DFT results

At the MACE-MPA-0 (machine-learned potential) level, Ca₃HfTi₂O₉ (P3̄m1) shows a cell volume (Z = 1) of 188.1 Å³.

According to mBEEF, RuPt₂RhAl₂ (P4̄m2) has a cell volume of 99.32 Å³ and a number of atoms in the cell of 6.